When ScInAl2N4 (R3m) is calculated with GAM, the conventional cell volume (hexagonal axes) is 250.5 Å³ and the number of formula units Z is 3.
When K2VO9Se2 (Cc, #9) is calculated with r2SCAN, the unit cell volume is 785.7 Å³, the number of atoms in the cell is 56 and the volume per atom is 14.03 Å³.
We ran MACE-MPA-0 (machine-learned potential) on CaSO4 (Cmcm, #63) and found that its cell volume V is 350.2 Å³ and its number of formula units Z is 4.
When Nb2AgC (R-3m) is calculated with r2SCAN, the unit-cell volume (hexagonal axes, Z = 3) is 182.4 Å³.
When CoAgAl2 (Fm-3m) is calculated with EAM (force field), the unit cell volume is 253.0 Å³ and the number of atoms in the cell is 16.
We ran MACE-MPA-0 (a learned potential that was trained on PBE), at its own relaxed structure and not DFT's on beta-UO3 (P21) (remark: in space group P2_1/m) and found that its volume of the unit cell is 637.6 Å³ and its number of formula units Z is 10.
We ran r²SCAN+U on MnPbO3 (P6_3mc, #186) and found that its conventional cell volume is 138.2 Å³ and its number of atoms in the cell is 10.
We ran HSE06 on CoTiSi (P4/nmm, #129) and found that its volume of the unit cell is 77.79 Å³ and its number of formula units Z is 2.
We ran r2SCAN on L12 GaFe3 (Pm-3m, #221) and found that its unit cell volume is 48.27 Å³, its number of atoms in the cell is 4 and its volume per atom is 12.07 Å³.
When Sn2CeNaCl8 (P-1, #2) is calculated with r²SCAN+U, the volume of the unit cell (12 atoms) is 365.3 Å³.
We ran HSE06+D3(BJ) on ordered InSe0.75S0.25 (Cm, #8) and found that its unit cell volume is 438.7 Å³ and its number of atoms in the cell is 16.
We ran optB88-vdW on HoPt2 (Fd-3m) and found that its unit-cell volume (Z = 8) is 450.5 Å³ and its volume per atom is 18.77 Å³.
When Al4Cu (I4/mmm, #139) is calculated with PET-OMat-S (machine-learned potential), the volume of the conventional unit cell (Z = 2) is 151.6 Å³.
When InNiCoZr (F-43m, #216) is calculated with HSE12s, the conventional cell volume is 254.9 Å³ and the number of formula units Z is 4.
We ran PBE on Hf3Ti3AuAl2 (Amm2) and found that its unit cell volume (Z = 2) is 343.8 Å³.
When Au2K6SeS3 (R3, #146) is calculated with PET-OMAD-S (machine-learned potential), the conventional cell volume (hexagonal axes) is 1138 Å³ and the number of formula units Z is 3.
We ran MACE-MPA-0 (machine-learned potential) on V3CN2 (R32, #155) and found that its cell volume V (hexagonal axes, 18 atoms) is 162.9 Å³.
We ran r²SCAN+U on V2MgCuO6 (C222_1, #20) and found that its cell volume V is 510.0 Å³ and its number of atoms in the cell is 40.
When HfSiO4 (P6_3mc, #186) is calculated with HSE06, the unit cell volume is 275.3 Å³ and the number of formula units Z is 2.
We ran PBEsol on La3GeS2 (Immm, #71) and found that its unit cell volume is 314.7 Å³ and its number of atoms in the cell is 12.
We ran PBEsol on Hg2AgYb3Ge3 (Amm2, #38) and found that its unit cell volume (18 atoms) is 377.1 Å³ and its volume per atom is 20.95 Å³.
We ran rVV10 on ordered ZrTe0.5Se0.5 (Imma, #74) and found that its unit cell volume is 395.1 Å³ and its number of atoms in the cell is 16.
We ran r2SCAN on FeRhO2(OH)2 (P21/c) and found that its volume of the unit cell is 130.2 Å³ and its number of atoms in the cell is 16.
We ran r2SCAN on Al2Os2LaB (P4/mmm, #123) and found that its unit cell volume (Z = 1) is 101.2 Å³ and its volume per atom is 16.87 Å³.